With r²SCAN, we obtain for La₂CaSi₂Te₂ in #164 a total magnetic moment of 0.00 μB/formula unit.
With GGA-PBEsol, we obtain for Ru₃CrSi₄ in #146 a total magnetic moment of 1.40 μB/formula unit.
With GGA-PBE, we obtain for CuCo in #10 (remark: another spin order may be lower) a total magnetic moment of 1.61 μB/formula unit.
With r2SCAN+rVV10, we obtain for Be₂K₃F₇ in #14 a total magnetic moment of 0.00 μB/formula unit.
Calculations on melilite-type Be₂Ho₂SiO₇ with r²SCAN (remark: 4f moments left out) yield a total magnetic moment of 0.00 μB/formula unit.
Calculations on Ni₄Fe in #87 with r²SCAN yield a total magnetic moment of 5.72 μB/formula unit.
Calculations on Fe₂La₇Sr₂N₉ in #139 with r²SCAN yield a total magnetic moment of 0.00 μB/formula unit.
With r²SCAN, we obtain for MgCr2Pt9 in P4/mmm a total magnetic moment of 0.00 μB/formula unit.
Calculations on NiCuCa₂O₆ in #123 with GGA-PBEsol (remark: another spin order may be lower) yield a total magnetic moment of 1.36 μB/formula unit.
Calculations on Ca₂H₃ in #164 with r2SCAN+rVV10 yield a total magnetic moment of 0.52 μB/formula unit.
With r²SCAN, we obtain for MnYAs₂ in #11 a total magnetic moment of 0.00 μB/formula unit.
With LDA, we obtain for CrNbWN₃ in #44 (remark: another spin order may be lower) a total magnetic moment of 2.69 μB/formula unit.
Calculations on SnIn₄O₈ in #12 with r²SCAN yield a total magnetic moment of 0.00 μB/formula unit.
With PBEsol+U, we obtain for CoLuF₆ in #148 (remark: another spin order may be lower) a total magnetic moment of 4.0 μB/formula unit.
Calculations on Nb₃ScO₉ in #11 with HSE yield a total magnetic moment of 0.00 μB/formula unit.
With r²SCAN, we obtain for TlTi₃ in #139 a total magnetic moment of 0.00 μB/formula unit.